Within PBEsol, Mo3Se2S2 [C2/m] is found to have a cell volume of 237.3 Å³ and a number of formula units Z of 2.
Within revPBE0, Ag2FeCuP2O8 [P-4] (remark: doubtful: it relaxed to a cell whose proportions differ from the given one's by over 8%) is found to have a conventional cell volume of 203.7 Å³ and a number of formula units Z of 1.
In2Ni2Te [P-6m2] was studied in PBEsol, where its cell volume equals 98.66 Å³ and its number of atoms in the cell equals 5.
NaCl-type HfC was studied in CHGNet 0.3.0 (machine-learned potential), where its cell volume equals 100.6 Å³ and its number of atoms in the cell equals 8.
Within r2SCAN+D3(BJ), gamma′-GaSe [R-3m] is found to have a unit-cell volume (hexagonal axes, 12 atoms) of 294.7 Å³ and a volume per atom of 24.56 Å³.
Within optB86b-vdW, Sr2As [R-3m] is found to have a unit cell volume (hexagonal axes) of 386.8 Å³, a number of atoms in the cell of 9 and a volume per atom of 42.98 Å³.
Within r2SCAN, TiWZrC2 [R3m] is found to have a volume of the unit cell (hexagonal axes) of 192.4 Å³ and a number of formula units Z of 3.
cubic ZrO2 was studied in PBEsol, where its unit-cell volume equals 130.1 Å³ and its number of formula units Z equals 4.